Simulation summary

tetragonal NbO(AsO4) (No. 85), hydrogen interstitial (H_i) by r2SCAN with HSE06 band edges => ε(+1/-1) − Ev 3.79 eV, Ec − ε(+1/-1) 1.04 eV
tetragonal AgBSe2 (No. 122), beryllium at the boron position (BeB) by HSE => ε(0/-1) − Ev 0.06 eV, Ec − ε(0/-1) 2.56 eV
monoclinic Al2Se3 (No. 9), aluminum interstitial (Al_i) by r2SCAN with HSE06 band edges (remark: further charges may be stable) => ε(+3/+1) − Ev 1.28 eV, Ec − ε(+3/+1) 1.61 eV, ε(+1/-1) − Ev 2.35 eV, Ec − ε(+1/-1) 0.54 eV, ε(-1/-3) − Ev 2.80 eV, Ec − ε(-1/-3) 0.09 eV
Ga3AlO6 (R-3), Ho on Ga's site, site 6c at 0 0 0.18 by r2SCAN with HSE06 band edges (remark: 4f levels left out) => ε(+1/0) − Ev 0.90 eV, Ec − ε(+1/0) 4.38 eV
cubic CsGeBr3 (Pm-3m), Br vacancy by r2SCAN+rVV10 with HSE06 band edges (remark: By its imaginary polar vibration the perfect crystal would distort at 0 K, and these numbers are for the undistorted form) => ε(+1/-1) − Ev 0.55 eV, Ec − ε(+1/-1) 0.33 eV
rhombohedral NaErS2 (No. 166), chlorine at the sulfur position (ClS) by r2SCAN with HSE06 band edges (remark: further charges may be stable; 4f levels left out) => ε(+1/0) − Ev 3.20 eV, Ec − ε(+1/0) 0.05 eV
chalcopyrite BeGeAs2, arsenic-on-germanium antisite defect (AsGe) by r2SCAN with HSE06 band edges => ε(+1/0) − Ev 0.75 eV, Ec − ε(+1/0) 0.55 eV
cubic GaN, silicon at the nitrogen position (SiN) by HSE => ε(+3/+1) − Ev 0.88 eV, Ec − ε(+3/+1) 2.13 eV
Zn2SiO4 (I-42d), interstitial Si by HSE (remark: further charges may be stable) => ε(+4/+2) − Ev 2.40 eV, Ec − ε(+4/+2) 2.33 eV, ε(+2/0) − Ev 4.04 eV, Ec − ε(+2/0) 0.70 eV
zinc blende GaSb (No. 216), vacancy-beryllium pair (VSb–BeGa) by r²SCAN => ε(+2/0) − Ev -0.12 eV
ZnTaO3F (P-1), Li on Zn's site by r2SCAN with HSE06 band edges (remark: further charges may be stable) => ε(0/-1) − Ev 1.23 eV, Ec − ε(0/-1) 4.74 eV
tetragonal Ba2HfSe2S2 (No. 139), sulfur vacancy (VS) by r2SCAN+rVV10 with HSE06 band edges (remark: further charges may be stable) => ε(+2/+1) − Ev 1.38 eV, Ec − ε(+2/+1) 0.02 eV, ε(+1/0) − Ev 1.40 eV, Ec − ε(+1/0) 0.01 eV
Ag2BeSnSe4 (I-4), Sn vacancy by r2SCAN+rVV10 with HSE06 band edges => ε(+2/+1) − Ev 0.23 eV, Ec − ε(+2/+1) 1.21 eV, ε(+1/0) − Ev 0.45 eV, Ec − ε(+1/0) 0.98 eV, ε(0/-1) − Ev 1.08 eV, Ec − ε(0/-1) 0.35 eV
tetragonal YCuOSe (No. 129), oxygen vacancy (VO) by HSE (remark: further charges may be stable) => ε(+2/+1) − Ev 0.89 eV, Ec − ε(+2/+1) 1.54 eV, ε(+1/0) − Ev 1.60 eV, Ec − ε(+1/0) 0.83 eV
monoclinic TaVO5 (No. 14), chlorine at the oxygen position (Cl_O), 4e Wyckoff site, (x, y, z) = (0.42, 0.24, 0.55) by r2SCAN with HSE06 band edges (remark: further charges may be stable) => ε(+1/0) − Ev 2.85 eV, Ec − ε(+1/0) 0.76 eV
monoclinic LaV3O9 (No. 11), chlorine at the oxygen position (Cl_O), 2e Wyckoff site, (x, y, z) = (0.07, 0.25, 0.35) by r2SCAN with HSE06 band edges (remark: further charges may be stable) => ε(+1/0) − Ev 2.74 eV, Ec − ε(+1/0) 1.47 eV
La3Cu3Sb4 (I-43d), C on Sb's site by r2SCAN with HSE06 band edges => ε(0/-1) − Ev 0.05 eV, Ec − ε(0/-1) 0.48 eV
perovskite SrSnO3 (No. 62), oxygen interstitial (O_i) by HSE (remark: further charges may be stable) => ε(+1/0) − Ev 0.79 eV, Ec − ε(+1/0) 2.75 eV, ε(0/-2) − Ev 3.18 eV, Ec − ε(0/-2) 0.35 eV
rhombohedral Li8TaNb7O24 (No. 146), lithium-on-tantalum antisite defect (LiTa) by HSE => ε(+4/+3) − Ev 0.21 eV, Ec − ε(+4/+3) 4.92 eV, ε(+3/+2) − Ev 0.77 eV, Ec − ε(+3/+2) 4.35 eV, ε(+2/+1) − Ev 1.15 eV, Ec − ε(+2/+1) 3.98 eV
roterbärite (BiCuPdSe3), selenium interstitial (Se_i) by r2SCAN with HSE06 band edges => ε(+1/0) − Ev 0.44 eV, Ec − ε(+1/0) 0.56 eV
quartz (SiO2) (No. 154), aluminum at the silicon position (AlSi) by r²SCAN => ε(+1/0) − Ev -0.19 eV, ε(0/-1) − Ev 0.85 eV
olivine-type MgAl2S4, aluminum interstitial (Al_i) by HSE => ε(+3/+1) − Ev 2.23 eV, Ec − ε(+3/+1) 1.84 eV
monoclinic Ir3Si5 (No. 14), hydrogen interstitial (H_i) by r2SCAN with HSE06 band edges => ε(+1/-1) − Ev 1.28 eV, Ec − ε(+1/-1) 0.22 eV
orthorhombic Li(NH3)BH4 (No. 62), hydrogen vacancy (VH), crystallographic site 4c, frac. coords. [0.26, 0.25, 0.95] by DD-RSH-CAM => ε(+1/0) − Ev 6.57 eV, Ec − ε(+1/0) 3.58 eV, ε(0/-1) − Ev 7.63 eV, Ec − ε(0/-1) 2.52 eV